First-principles data

Compound; Space group; Functional; Mean infrared-active phonon frequency [cm-1]
BiRuO4; P21/c; derived from displacements and Berry phases for the dielectric response (r2SCAN+U); 151